DFT results

At the HSE06 level, C4H12BKO12Sr (space group P1) shows a high-frequency dielectric constant of 2.36, an optical refractive index of 1.54, a refractive index anisotropy (Δn) of 0.083, a reflectivity below the band gap of 0.045 and an electronic dipole polarizability of 21.0 Å³ per formula unit.
At the r2SCAN level, NdCuSb2 (space group P4/nmm) shows a plasma frequency ω_p of 5.0 eV, an rms Fermi velocity of 0.85 ×10⁶ m/s, a spin-summed density of states at the Fermi energy of 0.32 per eV per atom, an electron-phonon coupling strength of 0.43, a transport EPC parameter of 0.51 and a λ_tr-weighted median phonon energy of 13 meV.
At the r2SCAN level, Dy3SnC (space group Pm-3m) shows an average interband ε₂ between 800 and 2500 nm of 9.5.
According to r2SCAN, Ta3Si (space group Pnma) has a Ta–Si nearest-neighbor distance of 2.58 Å.
According to rev-vdW-DF2, SbAsTe3 (space group R3m) has an isolated-layer ionization energy IE (work function if metallic) of 5.04 eV, a total magnetic moment per area of an isolated single layer of 0 μB per nm², a calculated difference between the minimum direct gap and the fundamental band gap of the freestanding monolayer of 0.06 eV and a calculated E_g(monolayer) − E_g(bulk) of 0.52 eV.
At the r2SCAN+U level, Y7CuMn8Te8O48 (space group P1) shows a volume per atom of 12.3 Å^3/atom.
According to r2SCAN, LaTiTaIr2 (space group I-4m2) (remark: metallic, and in good metals electrons carry most of the heat) has a bulk modulus divided by modulus of rigidity of 3.22, a longitudinal sound velocity of 4.26 km s⁻¹, a shear-wave speed c_s of 1.99 km s⁻¹, a Debye velocity of 2.24 km s⁻¹, a Debye temperature θ_D of 244 K and a minimum phonon thermal conductivity of 0.61 W/m·K.
At the r2SCAN level, CoC4N6 (space group Pnnm) shows a conduction-band effective mass of 2.60 mₑ.
According to r2SCAN, Sc4IrCu2Ga (space group R-3m) has a n(Sc 3d) per atom summed over filled states of 1.9, a centroid of the occupied Sc 3d PDOS (E_F = 0) of -2.23 eV, a n(Ir 5d) per atom summed over filled states of 8.1, a centroid of the occupied Ir 5d PDOS (E_F = 0) of -3.03 eV, a n(Cu 3d) per atom summed over filled states of 9.7 and a centroid of the occupied Cu 3d PDOS (E_F = 0) of -3.26 eV.
At the r2SCAN level, Pt2Cu3 (space group R-3m) shows a bulk modulus K of 207 GPa.
At the r2SCAN level, HfZr2Ga (space group P4/mmm) shows an imaginary part of the dielectric constant due to interband transitions at 3 eV of 15 and an imaginary part of the dielectric constant due to interband transitions at 5 eV of 7.8.
At the r2SCAN+rVV10 level, GeSb2Se4 (space group R-3m) (at p = 0.5 GPa) (remark: without LO-TO splitting) shows an ω_max(Γ) of 212 cm⁻¹.